fcc Ir [Fm-3m] by PW91 → unit-cell volume (4 atoms) 58.05 Å³
TaMo₂S₅Se [P3m1] by rVV10 → unit-cell volume 174.1 Å³, number of atoms in the cell 9, volume per atom 19.34 Å³
Cd₅ZnS₃Se₃ [P3m1] by DFT-PBEsol → unit-cell volume 304.6 Å³, number of formula units Z 1
B2 ZnPd [Pm-3m] by DFT (LDA) → unit-cell volume (Z = 1) 26.35 Å³
Ga₂AlPAs₂ [P3m1] by DFT-PBEsol → unit-cell volume (Z = 2) 262.6 Å³
Au₂Ag₈InSb [C2/m] by DFT (r2SCAN) → unit-cell volume (24 atoms) 439.7 Å³
lonsdaleite (carbon) [P6₃/mmc] by non-SCC DFTB (tight binding) → unit-cell volume 22.78 Å³, number of atoms in the cell 4, volume per atom 5.696 Å³
PtCoAl₂ [P4/mmm] by DFT-PBE → unit-cell volume (Z = 1) 52.91 Å³
Li₂GeSe₂Te [Imm2] by DFT-PBEsol → unit-cell volume (Z = 2) 302.3 Å³
Pb2Bi2Te5 [P-3m1] by r2SCAN+rVV10 → unit-cell volume (9 atoms) 311.5 Å³
YNiCu [Cmcm] by DFT (r2SCAN) → unit-cell volume (12 atoms) 200.3 Å³
RbTl₃V₂O₇ [P3̄m1] by DFT (r2SCAN) → unit-cell volume (26 atoms) 481.8 Å³
Tl3Co(NO2)6 [Fm-3] by r2SCAN+U → unit-cell volume 1229 Å³, number of atoms in the cell 88, volume per atom 13.97 Å³
Ga₃BP₄ [R3m] by DFT-PBEsol → unit-cell volume (hexagonal axes, Z = 3) 430.1 Å³, volume per atom 17.92 Å³
CaInN [Cmcm] by r2SCAN+rVV10 → unit-cell volume 211.8 Å³, number of atoms in the cell 12
Ca₂MnSbO₆ [P2₁/c] by r2SCAN+U+rVV10 → unit-cell volume (20 atoms) 232.8 Å³
MgTe (magnesium telluride) [P4/nmm] by MACE-MPA-0+D3(BJ) (machine-learned potential) (remark: doubtful: it relaxed to a cell whose proportions differ from the given one's by over 8%) → unit-cell volume (4 atoms) 117.3 Å³
SiTe (silicon monotelluride) [P3̄m1] by optB86b-vdW → unit-cell volume (4 atoms) 111.4 Å³
FeW₂ReCl₁₂ [P3̄1m] by r2SCAN+U+rVV10 → unit-cell volume (16 atoms) 392.6 Å³, volume per atom 24.54 Å³
BaLa₂Se₃ [P3̄m1] by MS0 → unit-cell volume (6 atoms) 183.9 Å³
Na₃PO₄ (tribasic sodium phosphate) [I4̄2m] by DFT (r2SCAN) → unit-cell volume 215.9 Å³, number of formula units Z 2, volume per atom 13.49 Å³
MgTa₃H₅ [Cm] by DFT (r2SCAN) → unit-cell volume (18 atoms) 172.1 Å³
ScS (scandium monosulfide) [P6₃/mmc] by PET-OMat-S (machine-learned potential) → unit-cell volume 72.78 Å³, number of atoms in the cell 4
pyrite-type silicon dioxide [Pa3̄] by DFT-PBEsol → unit-cell volume (12 atoms) 88.24 Å³, volume per atom 7.353 Å³
Au₂In₂SnSb [P4̄m2] by DFT-PBEsol → unit-cell volume (Z = 1) 146.1 Å³, volume per atom 24.36 Å³
Hf2ZrGa3 [Cmmm] by hybrid DFT (HSE06) → unit-cell volume (Z = 2) 221.0 Å³
ScRhPtSn [I4̄m2] by PET-MAD-S 1.6 (machine-learned potential) → unit-cell volume 135.6 Å³, number of formula units Z 2
BaCu₂Si [R3m] by HISS → unit-cell volume (hexagonal axes) 264.8 Å³, number of formula units Z 3
SnAgIn [P4/nmm] by r2SCAN+SOC → unit-cell volume (Z = 2) 138.4 Å³, volume per atom 23.06 Å³
K2NiPd3F12 [P1] by r2SCAN+U → unit-cell volume 301.5 Å³, number of atoms in the cell 18
Cs₃MgCl₅ [I4/mcm] by DFT (r2SCAN) → unit-cell volume (Z = 4) 1273 Å³, volume per atom 35.35 Å³
MgCaTe₂ [P4/mmm] by DFT-PBEsol → unit-cell volume 115.0 Å³, number of formula units Z 1, volume per atom 28.75 Å³